Calculated properties

A carbon substitutional on phosphorus in BaGe2P2 (space group P4_2mc) (growth conditions giving the lowest defect formation energy) was studied in r2SCAN with HSE06 band edges, where its formation energy with the Fermi level at midgap equals 2.71 eV.
Within r2SCAN with HSE06 band edges, a bismuth interstitial in kyawthuite (BiSbO4) (remark: further charges may be stable) is found to have a no. of unpaired electrons for defect charge +5 of 0.00, a no. of unpaired electrons for defect charge +3 of 0.00, a no. of unpaired electrons for defect charge +2 of 1 and a no. of unpaired electrons for defect charge +1 of 0.00.
Within HSE06, LiInSe2O8 (space group C2/m) is found to have a computed direct band gap of 4.47 eV and a computed E_g^SOC of 4.43 eV.
Within r2SCAN, Cu5Sn (space group F-43m) is found to have a tin electric field gradient (V_zz) of 0.00 ×10²¹ V/m².
Within r2SCAN, FeCrV6 (space group Cmmm) is found to have an elastic tensor component C44 of 102 GPa, an elastic tensor component C55 of 43.1 GPa and an elastic tensor component C66 of 60.9 GPa.
Within r2SCAN, Ga6Ti5Sc (space group C2/m) is found to have a ⟨μ_spin(Sc)⟩ including induced moments of 0.43 μ_B.
BaSeHF (space group Amm2) was studied in r2SCAN, where its mean Bader effective charge Q_B of Ba equals 1.61 e, its mean Bader effective charge Q_B of H equals -0.08 e, its mean Bader effective charge Q_B of Se equals -0.67 e and its mean Bader effective charge Q_B of F equals -0.86 e.
Within r2SCAN, IrCoSr3O6 (space group R-3c) is found to have a magnetic polarization J of 0.32 T.
Within r2SCAN, Mo4NbGe10 (space group I4/mmm) is found to have a formation enthalpy of -0.13 eV/atom.
Rb2CdGeSe4 (space group I-4) (I-4 order with 100% unlike pairs) was studied in HSE06, where its cell volume per atom equals 33.0 Å³ per atom.
Within PBEsol, Mn5Au (space group P-62m) is found to have a formation enthalpy of 0.14 eV/atom.
NaKCs2H4 (space group P2/m) was studied in r2SCAN, where its electron density-of-states effective mass equals 0.53 m_0, its effective conduction band density of states (300 K) equals 9.6e+18 per cm³, its energy separation to the next conduction band equals 0.52 eV, its m_h* equals 1.4 m_0, its m_dh* equals 2.8 m_0 and its effective density of states in the valence band at 300 K equals 1.2e+20 per cm³.
Ta3HfC4 (space group Pm-3m) was studied in G0W0 from r2SCAN, where its G0W0 electron lifetime at 2 eV equals 10.2 fs, its G₀W₀ IMFP for 2 eV electrons equals 7.6 nm, its G₀W₀ IMFP for 5 eV electrons equals 1.4 nm, its τ_h at 2 eV (G₀W₀) equals 14.7 fs and its hole IMFP at 2 eV (G0W0) equals 10.6 nm.
Within r2SCAN, TiSrSi2O7 (space group C2) is found to have a mean Bader effective charge Q_B of Sr of 1.65 e, a mean Bader effective charge Q_B of Ti of 2.43 e, a mean Bader effective charge Q_B of Si of 3.32 e and a mean Bader effective charge Q_B of O of -1.53 e.
Within r2SCAN with HSE06 band edges, interstitial O in SrY2O4 (space group Cmcm) is found to have an emission FWHM at 300 K for hole capture in charge state -2 of 0.67 eV.
PtHfS3Se (space group Cm) was studied in r2SCAN+D3(BJ), where its min. optical phonon freq. at Γ (imag. as negative) equals 24.76 cm-1.
ZnLa (space group Cmcm) was studied in r2SCAN, where its net spin moment equals 0.13 μB/atom.
Within HSE06, the (010) surface of LaSi3N5 (space group P212121) (ending in N over Si, from the bulk band edges) is found to have a surface ionization energy of 5.88 eV.
Within r2SCAN, chalcopyrite SnBeN2 (T = 600 K) is found to have a lattice thermal conductivity along the a axis of 11 W/m·K, a κ_ph ∥ b of 11 W/m·K and a κ_L,c of 10 W/m·K.
Within r2SCAN+rVV10 shifted to the HSE06 gap, Tl2H2S (space group C2/m) is found to have a computed absorption threshold measured from the band-gap energy of 0.36 eV, a direct absorption onset at α = 10 μm⁻¹ of 3.04 eV, a coefficient of direct absorption for 589 nm light of 5.2 per μm and an ideal PCE at 0.5 μm absorber thickness (direct transitions only) of 18.3 %.
Within r2SCAN+rVV10 with HSE06 band edges, F on S's site in Ge4SeS3 (space group P-1) (site 2i at 0.3 0.81 0.85, in the growth that favours it most) is found to have a formation energy at the VBM for charge state +1 of 0.50 eV, a formation energy at the VBM for charge state 0 of 1.53 eV and a formation energy at the VBM for charge state -1 of 2.29 eV.
Within r2SCAN, Zr3Y (space group Cmcm) is found to have an elastic tensor component C44 of 35.1 GPa, an elastic tensor component C55 of 39.3 GPa and an elastic tensor component C66 of 47.7 GPa.
C18H34N4O6 (space group P-1) was studied in r2SCAN+rVV10, where its electron density-of-states effective mass equals 7.0 m_0, its effective conduction band density of states (300 K) equals 4.6e+20 per cm³, its energy separation to the next conduction band equals 2.04 eV, its m_h* equals 31 m_0, its m_dh* equals 15 m_0 and its effective density of states in the valence band at 300 K equals 1.5e+21 per cm³.
A gallium substitutional on germanium in Y2Sr3Ge3O12 (space group Ia-3d) was studied in r2SCAN, against HSE06's band edges, where its acceptor ionization energy ΔE_A from the valence band edge equals 1.60 eV and its energy separation between the deepest defect level and the nearest band edge equals 1.60 eV.
SnRb3Br6 (space group R-3) was studied in r2SCAN+rVV10 shifted to the HSE06 gap, where its n(E ⊥ c) at 589 nm equals 1.85 and its refractive index n in the crystallographic c direction at λ = 589 nm equals 1.82.
Li7TcO6 (space group R3) was studied in r2SCAN, where its formation enthalpy equals -1.96 eV/atom.
Within r2SCAN, TiCo2Ni6 (space group C2/m) is found to have a 3d orbital population per Ti atom (occupied states) of 3.0, a Ti 3d-band center vs. E_F (occupied states) of -2.65 eV, a 3d orbital population per Co atom (occupied states) of 7.7, a Co 3d-band center vs. E_F (occupied states) of -2.72 eV, a 3d orbital population per Ni atom (occupied states) of 8.8 and a Ni 3d-band center vs. E_F (occupied states) of -2.34 eV.
TlRb5S4 (space group Pmmn) was studied in r2SCAN+rVV10, where its d_NN(Tl–S) equals 2.58 Å and its d_NN(Rb–S) equals 3.24 Å.
CoSiC4O4F3 (space group Cmce) was studied in r2SCAN+U+rVV10, where its energy above the convex hull equals 457 meV per atom and its D_calc equals 2.21 g/cm^3.
glassy Si0.55Ca0.36Mg0.09O1.55 was studied in r2SCAN with HSE06's shift (remark: a learned potential made the glass), where its computed Tauc bandgap E_g equals 6.266 eV and its refractive index at 633 nm equals 1.615.
Zn6Pt2Mg (space group C2/m) was studied in r2SCAN, where its R at λ = 450 nm equals 59 %, its R at λ = 550 nm equals 61 %, its R at λ = 633 nm equals 64 % and its R at λ = 650 nm equals 65 %.
In3Pt4MgSr2 (space group P-4m2) was studied in r2SCAN, where its Re(ε) at 633 nm equals -10 and its ε_2 at 633 nm equals 12.